First-principles data

- Co2Rh3Pt3 (space group Pmmm): r2SCAN V/N 13.9 Å^3/atom
- hexagonal YZnSi (space group P6₃/mmc, hexagonal): r2SCAN B/G 1.36, vl 5.93 km/s, shear wave velocity 3.62 km/s, mean sound speed 3.99 km/s, θD 442 K, amorphous limit of the lattice thermal conductivity 1.0 W/(m·K)